Calculated properties

PBEsol gives In2S2ScSi in C2/c a unit cell volume (24 atoms) of 510.1 Å³.
HSE06 predicts that calcite-type aluminium orthoborate has a cell volume (hexagonal axes, Z = 6) of 236.7 Å³.
r2SCAN gives Y12Ga3O5 in Ia-3d a unit-cell volume of 3566 Å³ and a number of atoms in the cell of 160.
PBEsol gives Mn3VIn2B4 in Cm a unit cell volume (Z = 2) of 210.5 Å³.
r2SCAN gives AsGaGe2 in R3m a cell volume V (hexagonal axes) of 274.4 Å³ and a number of formula units Z of 3.
r2SCAN+rVV10 gives BaNa2OTe in P4/mmm a unit-cell volume (Z = 1) of 123.6 Å³.
r2SCAN predicts that As7B8P in P3m1 has a unit cell volume (16 atoms) of 214.8 Å³.
BEEF-vdW gives CuAu-type IrNb a unit cell volume of 32.28 Å³ and a number of atoms in the cell of 2.
r2SCAN predicts that GeIn2La6 in P-62m has a conventional cell volume (Z = 1) of 300.0 Å³.
r2SCAN+rVV10 predicts that ClCs4I3 in P4/mmm has a volume of the conventional unit cell of 348.9 Å³ and a number of formula units Z of 1.
PBEsol predicts that BNaO4Zr in I-4 has a conventional cell volume of 193.2 Å³ and a number of formula units Z of 2.
LDA predicts that Cd4S3Te in Cm has a unit-cell volume (16 atoms) of 420.9 Å³.
r2SCAN+rVV10 predicts that manganous carbonate in P2/c (remark: not the ground state) has a volume of the unit cell of 105.0 Å³ and a number of formula units Z of 2.
PET-OMat-S (machine-learned potential) gives Cu2ZnSiSSe3 in Cm a unit cell volume of 333.8 Å³ and a number of formula units Z of 2.
mBEEF gives As2Hg4Sr in R-3m a conventional cell volume (hexagonal axes, 21 atoms) of 531.9 Å³ and a volume per atom of 25.33 Å³.
HSE06 predicts that strontium monohydrogen phosphate in P212121 has a cell volume V of 355.3 Å³ and a number of formula units Z of 4.
r2SCAN+rVV10 predicts that Mg5Te4S in I-4m2 has a unit cell volume of 617.2 Å³ and a number of formula units Z of 2.
PBEsol gives Zn2HfO4 in Pbam a unit cell volume of 162.6 Å³ and a number of formula units Z of 2.
HSE06 gives CdHgMgTe4Zn in Pm a unit-cell volume (8 atoms) of 266.2 Å³.
r2SCAN+rVV10 gives Cl8Ga2KU in P2/m a cell volume (Z = 1) of 382.0 Å³ and a volume per atom of 31.83 Å³.
PW91 gives Be4CdS5 in R3m a unit cell volume (hexagonal axes) of 493.2 Å³, a number of atoms in the cell of 30 and a volume per atom of 16.44 Å³.
HSE06 gives tungsten(IV) oxide in Pmn21 a volume of the unit cell of 197.6 Å³, a number of atoms in the cell of 18 and a volume per atom of 10.98 Å³.
WC predicts that CSi3 in P3m1 has a conventional cell volume (Z = 3) of 177.8 Å³.
HSEsol gives BaY in P-6m2 a unit cell volume (Z = 1) of 82.96 Å³.